A neutral Sb-on-Al antisite (next to 1 As and 3 Sb) in GaAl2AsSb2 in Cm (36-atom cell, from the pure elements) was studied in PET-MAD-S 1.6+D3(BJ) (machine-learned potential), where its formation enthalpy equals 1.85 eV.
Ca2SeBr2 in P-3m1, No. 164 was studied in r2SCAN+rVV10, where its mean atoms-in-molecules (AIM) charge on Ca equals 1.53 e, its mean atoms-in-molecules (AIM) charge on Se equals -1.50 e and its mean atoms-in-molecules (AIM) charge on Br equals -0.78 e.
V2Pd4Pt3 in C2/m, No. 12 was studied in r2SCAN, where its mean atoms-in-molecules (AIM) charge on V equals 1.36 e, its mean atoms-in-molecules (AIM) charge on Pd equals -0.24 e and its mean atoms-in-molecules (AIM) charge on Pt equals -0.58 e.
Within HSE06, a P_{Si}-B_{Si} pair in Si2N2O in Cmc21, No. 36 (remark: some electrons of B_Si–P_Si(-4) may be the host's own; B_Si–P_Si(-4) may not be converged; the host may rearrange around B_Si–P_Si(-4)) is found to have a transition level (2−/4−) above Ev of 6.53 eV and a transition level (2−/4−) below Ec of 0.08 eV.
BaSb2B2O7 in R32, No. 155 was studied in r2SCAN, where its hydrostatic charge constant (dh) equals 0.0 pC/N, its maximum shear-mode piezoelectric charge coefficient equals 11.8 pC/N, its highest piezoelectric coupling k² for thickness-shear vibration equals 0.7 % and its figure of merit for sensing in a substrate-clamped film equals 2.5 GV/m.
ZnNi2Se3 in P-3m1, No. 164 was studied in r2SCAN, where its plasma frequency ωp equals 2.67 eV, its root-mean-square Fermi velocity equals 5.30 ×10⁵ m/s, its ρλ equals 38.2 ×10⁻¹⁶ Ω m², its minimum plasma energy ħω_p equals 2.38 eV, its max. plasma freq. equals 2.80 eV and its ρ0λ along the best axis equals 33.8 ×10⁻¹⁶ Ω m².
TaTiNbW4Cr in R-3m (R-3m order with 0% unlike pairs) was studied in r2SCAN+rVV10, where its enthalpy of formation equals 0.06 eV atom⁻¹.
Within r2SCAN+rVV10 with HSE06 band edges, B vacancy in Na2B12I12 in P-1 (site 2i at 0.31 0.52 0.04, in equilibrium with the phases into which the crystal would decompose) is found to have a formation energy (EF = Eg/2) of 3.88 eV.